DFT results

1. orthorhombic CeCr2IO8 (Cmmm): DFT (r2SCAN) atomic volume 11.9 Å³/atom
2. TaNi5Al4 (P4/mmm): hybrid DFT (HSE06) lowest zone-centre optic mode frequency (negative when imaginary) 78.18 cm^-1
3. PdSe2 (P21/c), Br on Se's site: r²SCAN+rVV10 with HSE06 band edges (remark: further charges may be stable) luminescence band width at 300 K for capture of a hole by the defect with charge -1 0.19 eV
4. tetragonal BaSe2S (P-42_1m): r²SCAN+rVV10 and r²SCAN main Raman peak position 335 cm^-1, area percentage of the strongest Raman peak 41, Raman efficiency (strongest line) 3100 ×10⁻⁹ per cm per sr, differential Raman cross section per unit volume summed over all lines 7500 ×10⁻⁹ per cm per sr, average electronic dielectric constant 6.42